First-principles data

r²SCAN+rVV10 gives monoclinic C17H10Br2F2N6 in P21/m an average atomic basin volume of carbon from Bader analysis of 9.8 Å^3, an average atomic basin volume of hydrogen from Bader analysis of 6.0 Å^3, an average atomic basin volume of nitrogen from Bader analysis of 12.4 Å^3, an average atomic basin volume of bromine from Bader analysis of 39.0 Å^3 and an average atomic basin volume of fluorine from Bader analysis of 14.3 Å^3.